Ba₂GeO₁₀Si₃ (No. 4)
functional: r2SCAN
C46: -0.2 GPa

PRh₂Sr₈ (No. 12)
functional: r2SCAN
C11: 40.9 GPa
C12: 22.8 GPa
C13: 17.8 GPa
C22: 34.3 GPa
C23: 12.8 GPa
C33: 34.0 GPa

Bi₄O₁₁V₂ (No. 8)
functional: r2SCAN
C44: 20.2 GPa
C55: 41.2 GPa
C66: 47.3 GPa
C15: 13.0 GPa
C25: 3.5 GPa
C35: 24.7 GPa

GaInPdSr (No. 160)
functional: r2SCAN
C11: 107 GPa
C12: 52.2 GPa
C13: 36.3 GPa
C33: 63.4 GPa
C44: 26.7 GPa
C14: -2.4 GPa

Ta5Mo2 (C2/m)
functional: r2SCAN
C11: 350 GPa
C12: 156 GPa
C13: 163 GPa
C22: 349 GPa
C23: 149 GPa
C33: 349 GPa

CoCuY₂ (No. 11)
functional: r2SCAN
C44: 28.3 GPa
C55: 18.7 GPa
C66: 25.6 GPa
C15: -8.2 GPa
C25: -1.1 GPa
C35: -0.2 GPa

Be₂Na₂O₉Si₃ (No. 62)
functional: r2SCAN
C44: 49.1 GPa
C55: 66.1 GPa
C66: 28.4 GPa

EuGeSc (No. 139)
functional: r2SCAN
C11: 97.2 GPa
C12: 33.6 GPa
C13: 22.8 GPa
C33: 108 GPa
C44: 31.0 GPa
C66: 58.3 GPa

Ga₃La₃O₁₂Y₂ (No. 230)
functional: r2SCAN
C11: 241 GPa
C12: 90.8 GPa
C44: 56.7 GPa

BaLaCuTe2Se (Cmcm)
functional: r2SCAN+rVV10
C44: 23.6 GPa
C55: 25.2 GPa
C66: 33.9 GPa

CaO₄Tl₂ (No. 63)
functional: r2SCAN
C44: 47.2 GPa
C55: 30.9 GPa
C66: 49.5 GPa

Hf3Ir3GaGe2 (P-62m)
functional: r2SCAN
C11: 372 GPa
C12: 150 GPa
C13: 139 GPa
C33: 321 GPa
C44: 93.9 GPa

Mg7In2Ga (P3m1)
functional: r2SCAN
C11: 68.0 GPa
C12: 40.3 GPa
C13: 19.8 GPa
C33: 90.8 GPa
C44: 22.0 GPa
C14: 9.7 GPa

GaNi₂Ta₂ (No. 65)
functional: r2SCAN
C44: 45.5 GPa
C55: 67.3 GPa
C66: 116 GPa

Ga₂GeRh (No. 63)
functional: r2SCAN
C11: 116 GPa
C12: 108 GPa
C13: 86.1 GPa
C22: 287 GPa
C23: 77.3 GPa
C33: 145 GPa

Gd₂O₁₄S₂Te₂Zn (No. 2)
functional: r2SCAN
C24: -0.5 GPa
C25: -9.1 GPa
C26: -0.4 GPa
C34: 8.9 GPa
C35: -1.6 GPa
C36: 11.4 GPa

AlPd₇ (No. 225)
functional: r2SCAN
C11: 223 GPa
C12: 168 GPa
C44: 75.0 GPa

Ca3Bi2 (P-3m1)
functional: r2SCAN+rVV10
C11: 58.8 GPa
C12: 27.4 GPa
C13: 27.9 GPa
C33: 25.1 GPa
C44: 24.8 GPa
C14: -3.9 GPa

Rb2NiAs2 (Cmcm)
functional: r2SCAN+rVV10
C44: 17.8 GPa
C55: 12.4 GPa
C66: 16.1 GPa

Mn2Se3S (Pm)
functional: r2SCAN+rVV10
C11: 117 GPa
C12: 26.6 GPa
C13: 22.4 GPa
C22: 114 GPa
C23: 23.6 GPa
C33: 28.2 GPa

MgTe₂ (magnesium ditelluride) (No. 58)
functional: r2SCAN+rVV10
C44: 11.6 GPa
C55: 12.4 GPa
C66: 35.5 GPa

alpha-B₃EuO₆
functional: r2SCAN
remark: elastically unstable
C46: 39.7 GPa

C4H4Li2O6 (Cc)
functional: r2SCAN+rVV10 and r2SCAN
C46: 2.2 GPa

In₂NiY (No. 63)
functional: r2SCAN
C11: 143 GPa
C12: 55.3 GPa
C13: 87.0 GPa
C22: 139 GPa
C23: 53.2 GPa
C33: 133 GPa